Simulation summary

compound  symmetry  functional  magnetic moment [Bohr magnetons per atom]
ZrCrGaC  P3m1  HSE06  0.53